Within r2SCAN, Ta2FeCo3 in R-3m is found to have a volumetric mass density of 12.6 g/cm3.